Simulation summary

When NaBaIn₂GaP₄ (P-42m, #111) is calculated with PET-MAD-S 1.6 (machine-learned potential), the unit-cell volume is 249.6 Å³ and the number of atoms in the cell is 9.

When CdSiCS (P3m1) is calculated with PBE+D3(BJ), the cell volume (Z = 1) is 61.71 Å³ and the volume per atom is 15.43 Å³.

When HfTaMn₂ (P4/mmm, #123) is calculated with r²SCAN, the cell volume V (Z = 1) is 59.20 Å³ and the volume per atom is 14.80 Å³.

When SbAs (R3m) is calculated with PBEsol, the unit cell volume (hexagonal axes, 6 atoms) is 150.0 Å³.